When orthorhombic AgInNiPd (Pmmm, no. 47) is calculated with MACE-MPA-0 (machine-learned potential), the minimum optical phonon frequency ω_min at the Γ point (imaginary modes negative) is 80.10 cm⁻¹.